We ran r²SCAN, with independent particles on Pm3Zn2 (P4/mmm) and found that its film's extinction coefficient k at 248 nm is 2.17 and its film's refractive index n at 248 nm is 1.15.